Simulation summary

Formula, Space group, Theory, Result
rhombohedral MgHfO₃, "R3c, no. 161", DFT (r2SCAN), fixed-lattice el-ph contribution to dE_g/dT at 300 K -0.96 meV/K; electron-phonon zero-point renormalization of the band gap (fixed lattice) -625 meV; electron-phonon renormalization of the band gap at 300 K (fixed lattice) -779 meV
CuInTeS, Cc, DFT (r2SCAN), dE_g/dT due to thermal expansion at 300 K -0.05 meV/K; implicit (lattice dilation) part of the zero-point bandgap correction -15 meV; ΔE_g(300 K) from thermal expansion (incl. zero-point) -21 meV
trigonal MgInAlF₆, "P312, no. 149", DFT (r2SCAN), temperature derivative of the energy gap at 300 K -1.77 meV/K; zero-point motion correction to the bandgap -585 meV; band-gap renormalisation ΔE_g at T = 300 K -965 meV; band gap shift ΔE_g at 300 K relative to 0 K -380 meV; average electronic dielectric constant 2.30
Cu2CdGeTeS3, Cm, DFT (r2SCAN), dE_g/dT due to thermal expansion at 300 K -0.12 meV/K; implicit (lattice dilation) part of the zero-point bandgap correction -23 meV; ΔE_g(300 K) from thermal expansion (incl. zero-point) -45 meV